First-principles data

Formula, Symmetry, Theory, Result
CdRh2Pr2, "P4/mbm, no. 127", r2SCAN+rVV10, "spin polarisation of the current, negative for the minority spin 0.0 %; root-mean-square Fermi velocity 3.17 10⁵ m/s; lowest plasma frequency of any direction 2.18 eV; resistivity times mean free path 21.7 10⁻¹⁶ Ω m²; resistivity times mean free path, along the best axis 13.3 10⁻¹⁶ Ω m²; resistivity times mean free path, along the worst axis 31.6 10⁻¹⁶ Ω m²"
VHfGe, "I4/mmm, no. 139", r2SCAN, "spin polarisation of the current, negative for the minority spin 0.0 %; lowest plasma frequency of any direction 1.46 eV; highest plasma frequency of any direction 3.82 eV; resistivity times mean free path 22.4 10⁻¹⁶ Ω m²; resistivity times mean free path, along the best axis 16.4 10⁻¹⁶ Ω m²; resistivity times mean free path, along the worst axis 82.4 10⁻¹⁶ Ω m²"
Ac2La4B2N7, "C2/m, no. 12", PBEsol, "spin polarisation of the current, negative for the minority spin 0.0 %; ratio of the highest to the middle plasma frequency 2.0"
Cu3BaTe3, "P4/nmm, no. 129", r2SCAN, "spin polarisation of the current, negative for the minority spin 0.0 %; lowest plasma frequency of any direction 0.41 eV; highest plasma frequency of any direction 4.31 eV; resistivity times mean free path 50.6 10⁻¹⁶ Ω m²; resistivity times mean free path, along the best axis 34.2 10⁻¹⁶ Ω m²; Fermi velocity 11.27 10⁵ m/s"
Mn2MoB4, "Immm, no. 71", PBE, "spin polarisation of the current, negative for the minority spin -29 %; excess of the majority spin's squared plasma frequency over the minority's -5.0 eV²"
CaNi4As2, P42/mnm, r2SCAN+rVV10, "spin polarisation of the current, negative for the minority spin 0.0 %; root-mean-square Fermi velocity 2.68 10⁵ m/s; lowest plasma frequency of any direction 2.92 eV; resistivity times mean free path 15.3 10⁻¹⁶ Ω m²; resistivity times mean free path, along the best axis 13.3 10⁻¹⁶ Ω m²; resistivity times mean free path, along the worst axis 16.6 10⁻¹⁶ Ω m²"
Tl3Ba, "P6_3/mmc, no. 194", r2SCAN+rVV10, "spin polarisation of the current, negative for the minority spin 0.0 %; root-mean-square Fermi velocity 6.26 10⁵ m/s; lowest plasma frequency of any direction 3.38 eV; resistivity times mean free path 20.9 10⁻¹⁶ Ω m²; resistivity times mean free path, along the best axis 14.7 10⁻¹⁶ Ω m²; resistivity times mean free path, along the worst axis 26.6 10⁻¹⁶ Ω m²"
AlTiCu2, "Fm-3m, no. 225", r2SCAN, "spin polarisation of the current, negative for the minority spin 0.0 %; lowest plasma frequency of any direction 4.88 eV; highest plasma frequency of any direction 4.88 eV; resistivity times mean free path 11.5 10⁻¹⁶ Ω m²; resistivity times mean free path, along the best axis 11.5 10⁻¹⁶ Ω m²; resistivity times mean free path, along the worst axis 11.5 10⁻¹⁶ Ω m²"
Ru4Ni16Ti3P6, "R3m, no. 160", r2SCAN, "spin polarisation of the current, negative for the minority spin 0.0 %; lowest plasma frequency of any direction 0.79 eV; highest plasma frequency of any direction 0.98 eV; resistivity times mean free path 64.0 10⁻¹⁶ Ω m²; resistivity times mean free path, along the best axis 57.3 10⁻¹⁶ Ω m²; resistivity times mean free path, along the worst axis 83.6 10⁻¹⁶ Ω m²"
gamma2′-CdAu, -, r2SCAN+rVV10, "spin polarisation of the current, negative for the minority spin 0.0 %; difference between the highest and the lowest plasma frequency 0.59 eV"
In3Pt2Pd, "Cmmm, no. 65", r2SCAN+rVV10, "spin polarisation of the current, negative for the minority spin 0.0 %; root-mean-square Fermi velocity 9.52 10⁵ m/s; lowest plasma frequency of any direction 3.13 eV; resistivity times mean free path 15.2 10⁻¹⁶ Ω m²; resistivity times mean free path, along the best axis 6.7 10⁻¹⁶ Ω m²; resistivity times mean free path, along the worst axis 43.5 10⁻¹⁶ Ω m²"
Ti3B4, "Immm, no. 71", r2SCAN, "spin polarisation of the current, negative for the minority spin 0.0 %; lowest plasma frequency of any direction 3.21 eV; highest plasma frequency of any direction 5.18 eV; mean product of resistivity and mean free path 14.2 10⁻¹⁶ Ω m²; resistivity times mean free path, along the best axis 8.6 10⁻¹⁶ Ω m²; resistivity times mean free path, along the worst axis 21.4 10⁻¹⁶ Ω m²"
Ir4FeMn, "P4/mmm, no. 123", r2SCAN, "spin polarisation of the current, negative for the minority spin 0.0 %; lowest plasma frequency of any direction 3.46 eV; highest plasma frequency of any direction 5.17 eV; resistivity times mean free path 9.9 10⁻¹⁶ Ω m²; resistivity times mean free path, along the best axis 8.4 10⁻¹⁶ Ω m²; resistivity times mean free path, along the worst axis 15.4 10⁻¹⁶ Ω m²"
Sc3RhC4, Immm, r2SCAN+rVV10, "spin polarisation of the current, negative for the minority spin 0.0 %; root-mean-square Fermi velocity 4.29 10⁵ m/s; lowest plasma frequency of any direction 1.47 eV; resistivity times mean free path 17.9 10⁻¹⁶ Ω m²; resistivity times mean free path, along the best axis 11.7 10⁻¹⁶ Ω m²; resistivity times mean free path, along the worst axis 91.4 10⁻¹⁶ Ω m²"
Y3LuC4Cl4, "Cm, no. 8", r2SCAN+rVV10, "spin polarisation of the current, negative for the minority spin 0.0 %; root-mean-square Fermi velocity 7.20 10⁵ m/s; lowest plasma frequency of any direction 0.22 eV; resistivity times mean free path 24.0 10⁻¹⁶ Ω m²; resistivity times mean free path, along the best axis 12.6 10⁻¹⁶ Ω m²; highest plasma frequency of any direction 5.61 eV"
Ba2NaO, "Cmme, no. 67", r2SCAN+rVV10, "spin polarisation of the current, negative for the minority spin 0.0 %"
In2HgPt3, "P6/mmm, no. 191", r2SCAN+rVV10, "spin polarisation of the current, negative for the minority spin 0.0 %; root-mean-square Fermi velocity 8.65 10⁵ m/s; lowest plasma frequency of any direction 3.87 eV; resistivity times mean free path 14.8 10⁻¹⁶ Ω m²; resistivity times mean free path, along the best axis 7.9 10⁻¹⁶ Ω m²; resistivity times mean free path, along the worst axis 26.0 10⁻¹⁶ Ω m²"
YNi3Ge2, P6/mmm, r2SCAN, "spin polarisation of the current, negative for the minority spin 0.0 %; lowest plasma frequency of any direction 3.72 eV; highest plasma frequency of any direction 5.96 eV; resistivity times mean free path 11.7 10⁻¹⁶ Ω m²; product of resistivity and mean free path along the best axis 8.5 10⁻¹⁶ Ω m²; resistivity times mean free path, along the worst axis 14.4 10⁻¹⁶ Ω m²"
Zr3In, I4/mmm, PBE, "spin polarisation of the current, negative for the minority spin 0.0 %"
Mo3Zr3As2P, "P-62m, no. 189", PBE, "spin polarisation of the current, negative for the minority spin 0.0 %"
V7W3Si6, P-62m, r2SCAN, "spin polarisation of the current, negative for the minority spin 0.0 %"
Zr3Te4, "P6_3/m, no. 176", r2SCAN+rVV10, "spin polarisation of the current, negative for the minority spin 0.0 %; root-mean-square Fermi velocity 3.42 10⁵ m/s; lowest plasma frequency of any direction 1.36 eV; resistivity times mean free path 64.0 10⁻¹⁶ Ω m²; resistivity times mean free path, along the best axis 56.0 10⁻¹⁶ Ω m²; resistivity times mean free path, along the worst axis 89.5 10⁻¹⁶ Ω m²"
Au7Cu2PtCoO2, "R3m, no. 160", r2SCAN+rVV10, "spin polarisation of the current, negative for the minority spin 0.0 %; root-mean-square Fermi velocity 8.72 10⁵ m/s; lowest plasma frequency of any direction 1.16 eV; resistivity times mean free path 13.3 10⁻¹⁶ Ω m²; resistivity times mean free path, along the best axis 9.1 10⁻¹⁶ Ω m²; resistivity times mean free path, along the worst axis 195.4 10⁻¹⁶ Ω m²"
Y3Sc2Ge3, Cm, r2SCAN, "spin polarisation of the current, negative for the minority spin 41 %; lowest plasma frequency of any direction 1.39 eV; highest plasma frequency of any direction 1.57 eV; resistivity times mean free path 46.8 10⁻¹⁶ Ω m²; resistivity times mean free path, along the best axis 37.0 10⁻¹⁶ Ω m²; resistivity times mean free path, along the worst axis 58.4 10⁻¹⁶ Ω m²"